DFT results

With r2SCAN meta-GGA, we obtain for CuAlGe2S6 (space group C2/c) an elastic stiffness C44 of 21.9 GPa, an elastic stiffness C55 of 19.2 GPa, an elastic stiffness C66 of 32.6 GPa, an elastic stiffness C15 of 10.8 GPa, an elastic stiffness C25 of 6.5 GPa and an elastic stiffness C35 of 0.2 GPa.